First-principles data

At the HSE level, Zr5Sc2O13 [R3] shows a calculated smallest valence-to-conduction band separation at the same k-point of 5.56 eV and a calculated band gap including spin-orbit coupling of 5.45 eV.